crystal; symmetry; system; theory; largest Cd–ligand distance in the first coordination shell [angstrom]; out-of-plane strain normal to (001) [%]
Sr2CdGeN; P21/m; -3% biaxial strain in the (001) plane; r2SCAN; 2.155; 2.276